Calculated properties

Crystal  Space group  Functional  Permittivity at 633 nm (ε1)  Permittivity at 633 nm (ε2)
Al<sub>2</sub>Ni<sub>3</sub>V  P4/mmm  DFT (r2SCAN)  2.7  15
PtPd  Pmmn  DFT (r2SCAN)  -21  21
Zn<sub>9</sub>Pt<sub>2</sub>Ca<sub>3</sub>  Immm  DFT (r2SCAN)  -14  14
Hf3Al3C  Fd-3m  DFT (r2SCAN)  5.4  15
filled skutterudite Ru<sub>4</sub>LaAs<sub>12</sub>  Im-3  DFT (r2SCAN)  23  14
CuLaSi<sub>3</sub>  I4mm  DFT (r2SCAN)  -1.5  30
LaNiCu2  P-1  DFT (r2SCAN)  0.48  20
Ga<sub>2</sub>Au<sub>2</sub>MgSc  P-3m1  DFT (r2SCAN)  -1.3  15
Ga<sub>3</sub>PdRu<sub>2</sub>  Cmmm  DFT (r2SCAN)  5.6  20
Sr2Ir4SnAs3  P-4m2  DFT (r2SCAN)  -3.0  13
Ca3NiGa3Ge2  P-62m  DFT (r2SCAN)  5.1  29
Ba2Au3Sn4Sb  P-4m2  DFT (r2SCAN)  -3.7  20
Zn<sub>4</sub>Ti  Imma  DFT (r2SCAN)  -0.58  18
IrRh<sub>3</sub>Sr<sub>2</sub>Ge<sub>4</sub>  P-4m2  DFT (r2SCAN)  2.3  15
Ca4Mg3  R-3  DFT (r2SCAN)  -8.1  5.5
In<sub>3</sub>Pd<sub>2</sub>Mg<sub>8</sub>  Cmmm  DFT (r2SCAN)  -17  19